Calculated properties

r2SCAN+rVV10 with HSE06 band edges gives interstitial La in LaSb3Te6 (P21/m) (in the growth that favours it most) (remark: further charges may be stable) a formation energy (charge +3, Fermi level at VBM) of 0.59 eV, a formation energy (charge +2, Fermi level at VBM) of 1.26 eV and a formation energy (charge +1, Fermi level at VBM) of 1.48 eV. r2SCAN+rVV10 with HSE06 band edges gives Cu at an interstitial site (Cu_{i}) in rhombohedral ScI3 (R-3) (at the chemical potential limit most favorable to the defect) (remark: further charges may be stable) a formation energy (charge +2, Fermi level at VBM) of -0.74 eV, a formation energy (charge +1, Fermi level at VBM) of -0.57 eV and a formation energy (charge 0, Fermi level at VBM) of 1.88 eV. r2SCAN+rVV10 with HSE06 band edges predicts that a N dopant on a Se site (N_{Se}) in monoclinic Cu2CdGeTe2Se2 (C2) (at the chemical potential limit most favorable to the defect) has a formation energy (charge 0, Fermi level at VBM) of 2.84 eV and a formation energy (charge -1, Fermi level at VBM) of 2.88 eV. r2SCAN with HSE06 band edges gives a Cu antisite on the Sc site (Cu_{Sc}) in trigonal Cu2ScGaO4 (P-3m1) (at the chemical potential limit most favorable to the defect) a formation energy (charge -1, Fermi level at VBM) of 1.49 eV and a formation energy (charge -2, Fermi level at VBM) of 3.89 eV. r2SCAN+rVV10 with HSE06 band edges gives a Ga antisite on the Ag site (Ga_{Ag}) in monoclinic Ag2Ga2TeSe3 (C2) (at the chemical potential limit most favorable to the defect) (remark: further charges may be stable) a formation energy (charge +2, Fermi level at VBM) of -0.24 eV, a formation energy (charge +1, Fermi level at VBM) of 0.63 eV and a formation energy (charge 0, Fermi level at VBM) of 1.41 eV. r2SCAN+rVV10 with HSE06 band edges gives the Mo self-interstitial (Mo_{i}) in hexagonal WMoSe4 (P-6m2) (at the chemical potential limit most favorable to the defect) a formation energy (charge +3, Fermi level at VBM) of 3.13 eV and a formation energy (charge +1, Fermi level at VBM) of 4.46 eV. r2SCAN with HSE06 band edges gives N on Se's site in Cu2ZnSnSe4 (I-42m) (in the growth that favours it most) a formation energy (charge 0, Fermi level at VBM) of 3.14 eV and a formation energy (charge -1, Fermi level at VBM) of 3.19 eV. r2SCAN with HSE06 band edges predicts that the Se self-interstitial (Se_{i}) in monoclinic Zn3SeS2 (Cc) (at the chemical potential limit most favorable to the defect) has a formation energy (charge +2, Fermi level at VBM) of 1.93 eV, a formation energy (charge +1, Fermi level at VBM) of 2.21 eV, a formation energy (charge 0, Fermi level at VBM) of 2.90 eV, a formation energy (charge -1, Fermi level at VBM) of 6.11 eV and a formation energy (charge -2, Fermi level at VBM) of 8.83 eV.